First-principles data

1. Rb4AgCu3F12 (I4/mmm): DFT (r2SCAN) total magnetization 0.00 μB per formula unit
2. Al2SnO5 (Cmcm, No. 63): DFT (r2SCAN) net magnetic moment per f.u. 0.00 μ_B
3. OsRh36Sn23 (R3, No. 146): DFT (r2SCAN) (remark: the magnetic order is undecided) magnetic moment per formula unit 2.62 μB
4. Ir3Co3Al2 (P-6m2, No. 187): DFT (LDA) (remark: another spin order may be lower) total magnetic moment 1.8 μB per formula unit
5. LiTl2CoF6 (Immm, No. 71): r²SCAN+U net magnetic moment per f.u. 0.00 μ_B
6. MgCd2O3 (P-3m1, No. 164): HSEsol net magnetic moment per f.u. 0.00 μ_B
7. TaCo (P-6m2, No. 187): LDA (VWN) (remark: another spin order may be lower) total magnetic moment 0.59 μB/formula unit
8. Zr2TiMo4Se14 (P312, No. 149): r²SCAN+rVV10 net moment per formula unit 0.00 μB
9. ErHg3 (P63/mmc): DFT (r2SCAN) (remark: 4f moments left out) net magnetic moment per f.u. 0.00 μ_B
10. Ni7Al (I4/mmm, No. 139): hybrid DFT (HSE06) magnetic moment 4.90 μB/formula unit
11. Ag2BaSiTe4 (I-42m, No. 121): r²SCAN+rVV10 net magnetic moment per f.u. 0.00 μ_B
12. K3Y2PaTe6 (C2/m, No. 12): r²SCAN+rVV10 net magnetic moment 1.93 μB per formula unit
13. KCoO2 (Pna21, No. 33): DFT (r2SCAN) net magnetic moment 0.00 μB/formula unit
14. Ag2HfO3 (C2/m, No. 12): DFT (r2SCAN) total spin moment 0.00 μB per formula unit
15. EuNi2Au4 (C2/c, No. 15): PBE+U (remark: another spin order may be lower) net moment per formula unit 6.68 μB
16. CoGe2TeO6 (Fm-3m, No. 225): DFT (PBE) (remark: another spin order may be lower) net moment 3.01 μB/formula unit
17. MnPd4Cu4 (I4/mmm, No. 139): hybrid DFT (HSE06) magnetic moment per formula unit 4.71 μB
18. Li2Al (F-43m): DFT (r2SCAN) magnetic moment 0.00 μB per formula unit
19. ThIr2Si2 (P4/nmm): DFT (r2SCAN) total magnetic moment per formula unit 0.00 μB
20. Sc2ZnSn (P4/mmm, No. 123): DFT (r2SCAN) total spin moment 0.00 μB per formula unit
21. AgPu2S4 (Fd-3m): r²SCAN+rVV10 magnetic moment 9.00 μB per formula unit
22. Sc2MoTc3 (P63/mmc): DFT (LDA) total spin moment 0.00 μB per formula unit
23. LiBaF3 (Pm-3m): DFT (r2SCAN) net moment per formula unit 0.00 μB
24. KPrSe2 (R-3m, No. 166): r²SCAN+rVV10 (remark: 4f moments left out) total magnetization 0.00 μB per formula unit
25. La4RhBr5 (C2/m): r²SCAN+rVV10 net moment per formula unit 0.00 μB
26. Zn6Al10B (R3m, No. 160): DFT (r2SCAN) magnetic moment per formula unit 0.00 μB
27. CsFeSnS3 (Fmm2): DFT (r2SCAN) total magnetic moment 0.00 μB/formula unit
28. ThHfO4 (I41/a, No. 88): hybrid DFT (HSE06) magnetic moment 0.00 μB/formula unit
29. TiPdCuAu (I-4m2, No. 119): hybrid DFT (HSE06) magnetic moment per formula unit 0.88 μB
30. Eu5Ge3 (I4/mcm, No. 140): DFT (r2SCAN) net magnetic moment per f.u. 35.11 μ_B
31. AgCd2(PO4)2 (P-1, No. 2): DFT (r2SCAN) magnetic moment per formula unit 0.00 μB
32. vanadium(III) oxyfluoride (P21/c, No. 14): r²SCAN+U magnetic moment 2.00 μB/formula unit